r²SCAN+D4 run on H2AsIO4 (space group P2/c) finished: theoretical band gap = 1.4 eV